Computed values

According to r2SCAN meta-GGA, Zn8AgCa3 (R3m) has a volume-normalised absorption cross-section of a small spherical particle in water over 400–700 nm of 16 μm²/μm³ and a volume-normalised absorption cross-section of a small spherical particle in water over 700–1350 nm of 3.2 μm²/μm³.